Simulation summary

We ran SevenNet-l3i5 (machine-learned potential) on MgPbS<sub>2</sub> (Pmc2<sub>1</sub>) (remark: without LO-TO splitting) and found that its highest Γ-point phonon frequency is 320 1/cm.
We ran r2SCAN on CuZn<sub>2</sub>F<sub>8</sub> (C2/m) (remark: without LO-TO splitting) and found that its highest Γ-point phonon frequency is 547 1/cm.
When Mg<sub>3</sub>BiSb (P2<sub>1</sub>/m) is calculated with r2SCAN+rVV10 (remark: without LO-TO splitting), the highest Γ-point phonon frequency is 299 1/cm.
We ran HSE06 on K<sub>2</sub>HfCl<sub>2</sub>I<sub>4</sub> (C2/m) (remark: without LO-TO splitting) and found that its highest Γ-point phonon frequency is 292 1/cm.
We ran r2SCAN on Ga3AlAs2Sb2 (Pmm2) (+1.6% biaxial strain in the (100) plane) (remark: without LO-TO splitting) and found that its highest Γ-point phonon frequency is 348 1/cm.
We ran SevenNet-l3i5 (machine-learned potential) on RuCuBi2O6 (R3) (remark: not the ground state; without LO-TO splitting) and found that its highest Γ-point phonon frequency is 540 1/cm.
We ran r2SCAN on B2 nickel monoaluminide (Pm-3m) (+4.5% shear strain between [001] and [110]) (remark: without LO-TO splitting) and found that its highest Γ-point phonon frequency is 341 1/cm.
We ran r2SCAN on ordered Mg<sub>0.5</sub>Zn<sub>0.5</sub>Ag (Fm-3m) (remark: without LO-TO splitting) and found that its highest Γ-point phonon frequency is 242 1/cm.
When ordered CsPbICl<sub>1.5</sub>Br<sub>0.5</sub> (Amm2) (+3.6% shear strain between [100] and [001]) is calculated with HSE06 (remark: without LO-TO splitting), the highest Γ-point phonon frequency is 213 1/cm.
We ran HSE06 on Ru<sub>2</sub>AlSi (Fm-3m) (+0.5% uniaxial strain along [110]) (remark: without LO-TO splitting) and found that its highest Γ-point phonon frequency is 364 1/cm.
When Mg<sub>3</sub>Sc<sub>4</sub>Hf (P4/mmm) is calculated with PBEsol (remark: without LO-TO splitting), the highest Γ-point phonon frequency is 260 1/cm.
We ran PBEsol+D3(BJ) on alpha-oxygen (C2/m) (at 3 GPa) (remark: without LO-TO splitting) and found that its highest Γ-point phonon frequency is 1609 1/cm.
We ran HSE06 on Ti<sub>2</sub>ZnSi (P4/mmm) (remark: without LO-TO splitting) and found that its highest Γ-point phonon frequency is 377 1/cm.
We ran r2SCAN on PtAuBi3 (P21/m) (remark: without LO-TO splitting) and found that its highest Γ-point phonon frequency is 136 1/cm.
When barium monoferrite (BaFe<sub>2</sub>O<sub>4</sub>) (Cmc2<sub>1</sub>) is calculated with r2SCAN+U (remark: without LO-TO splitting), the highest Γ-point phonon frequency is 777 1/cm.
When CsVOBrCl<sub>3</sub> (P1) is calculated with PBEsol (remark: without LO-TO splitting), the highest Γ-point phonon frequency is 1043 1/cm.
When YIn<sub>4</sub> (P2<sub>1</sub>/m) is calculated with PBEsol (remark: without LO-TO splitting), the highest Γ-point phonon frequency is 161 1/cm.
When Mg<sub>3</sub>Au<sub>2</sub>In (P4/mmm) is calculated with HSE06 (remark: without LO-TO splitting), the highest Γ-point phonon frequency is 274 1/cm.
When FePdSe4 (P21/c) is calculated with r2SCAN (remark: without LO-TO splitting), the highest Γ-point phonon frequency is 260 1/cm.
We ran PET-OMat-S (machine-learned potential) on Ti<sub>6</sub>HfAl (P-6m2) (remark: without LO-TO splitting) and found that its highest Γ-point phonon frequency is 251 1/cm.
When Ca<sub>2</sub>Pt<sub>5</sub>AuAl<sub>4</sub> (Cmmm) is calculated with r2SCAN (remark: without LO-TO splitting), the highest Γ-point phonon frequency is 424 1/cm.
We ran HSE06 on Ta3Pd (Cmmm) (remark: without LO-TO splitting) and found that its highest Γ-point phonon frequency is 177 1/cm.
We ran LDA on UAs (P63/mmc) (remark: without LO-TO splitting) and found that its highest Γ-point phonon frequency is 209 1/cm.
We ran r2SCAN on Ba<sub>2</sub>SrMn<sub>2</sub>O<sub>8</sub> (R-3m) (+1.5% biaxial strain in the (0001) plane, other dimensions held) (remark: without LO-TO splitting) and found that its highest Γ-point phonon frequency is 868 1/cm.